CaPbZr₂O₆ (P4mm) | PBEsol | volume of the unit cell 142.3 Å³ | number of atoms in the cell 10 | volume per atom 14.23 Å³
hexagonal WC (P-6m2) | MACE-MPA-0 (machine-learned potential) | conventional cell volume (Z = 1) 20.47 Å³ | volume per atom 10.23 Å³